Computed values

Compound & Symmetry & Method & Surface energy [J/m²] \\
\hline
Ge1 Ni1 O3(010) & C2/c, No. 15 & r2SCAN+U & 1.1 \\